Simulation summary

We ran r2SCAN+U on MnIn2F6 (P-1) and found that its effective electron mass at 13° to the c direction is 0.52 m_e, its effective mass of electrons (26° from the normal to the a–c plane) is 1.2 m_e and its electron effective mass at 31° from the normal to the bc plane is 2.1 m_e.